PBE+D3 predicts that AuTe2I (Pmma, orthorhombic) has a volume of the unit cell (Z = 2) of 249.4 Å³.
PBE predicts that ScCrCo6C (F-43m, cubic) has a volume of the unit cell of 394.2 Å³ and a number of formula units Z of 4.
revPBE+D3 gives ThCr2Si2-type LaPd2As2 a volume of the unit cell (10 atoms) of 187.0 Å³.
PET-OMat-S (machine-learned potential) predicts that Ca2FeNi3P4 (P-4m2, tetragonal) (remark: not the ground state) has a volume of the unit cell of 145.3 Å³ and a number of formula units Z of 1.
r²SCAN+rVV10 predicts that LaAgOTe (P4/nmm) has a volume of the unit cell (8 atoms) of 175.8 Å³ and a volume per atom of 21.97 Å³.
r²SCAN+rVV10 predicts that KSnSbTe3 (P21/m, monoclinic) has a volume of the unit cell (Z = 2) of 435.7 Å³.
optB88-vdW predicts that SrCu2Al3 (P6/mmm) has a volume of the unit cell of 110.4 Å³ and a number of atoms in the cell of 6.
MACE-MPA-0 (machine-learned potential) predicts that Ag2BiGaTe4 (I-4, tetragonal) has a volume of the unit cell (Z = 2) of 575.0 Å³.